Within r2SCAN+U, K2Cu3O4 (space group C2/m) is found to have a cell volume V (18 atoms) of 227.5 Å³.

HgZnS2 (space group P3m1) was studied in r2SCAN, where its cell volume V equals 453.3 Å³, its number of formula units Z equals 5 and its volume per atom equals 22.67 Å³.

In$_{4}$Sn (space group P3m1) was studied in PBEsol, where its cell volume V (Z = 1) equals 128.8 Å³ and its volume per atom equals 25.76 Å³.

Mg$_{3}$TaO$_{5}$ (space group C2/m) was studied in r2SCAN, where its cell volume V (36 atoms) equals 388.8 Å³.

Within r2SCAN, PbGeO$_{4}$ (space group I4$_{1}$md) is found to have a cell volume V of 279.7 Å³, a number of formula units Z of 4 and a volume per atom of 11.65 Å³.

Within HISS, Na$_{4}$Ni$_{5}$Pd (space group Cm) (remark: doubtful) is found to have a cell volume V (Z = 2) of 406.2 Å³ and a volume per atom of 20.31 Å³.

LiTlS$_{2}$ (space group I4/mcm) was studied in r2SCAN, where its cell volume V (Z = 4) equals 348.6 Å³ and its volume per atom equals 21.79 Å³.

Within r2SCAN, CaHfSiO$_{5}$ (space group C2/c) is found to have a cell volume V (32 atoms) of 405.4 Å³.

Within HSE06, Bi$_{3}$Sb$_{2}$S (space group C2/m) is found to have a cell volume V of 352.9 Å³ and a number of formula units Z of 2.

Si (silicon) (space group C2/m) was studied in Tersoff (force field), where its cell volume V (12 atoms) equals 262.2 Å³.

Within PBE, ZrIr (space group Cmcm) is found to have a cell volume V (16 atoms) of 296.2 Å³.

Cs$_{2}$BiCl$_{6}$ (space group P$\bar{3}$m1) was studied in r2SCAN, where its cell volume V (Z = 1) equals 294.0 Å³.

Within HSE06, LiNbO3-type lithium tantalate is found to have a cell volume V (hexagonal axes, Z = 6) of 315.3 Å³.

Within PBEsol, SrPbZrTiO$_{6}$ (space group Pmm2) is found to have a cell volume V of 133.1 Å³ and a number of formula units Z of 1.

Within r2SCAN+rVV10, Tl$_{2}$ReTcS$_{4}$ (space group P1) is found to have a cell volume V (Z = 3) of 560.2 Å³ and a volume per atom of 23.34 Å³.

Sc$_{3}$InYN$_{5}$ (space group R3m) was studied in MS1, where its cell volume V (hexagonal axes, Z = 3) equals 372.7 Å³.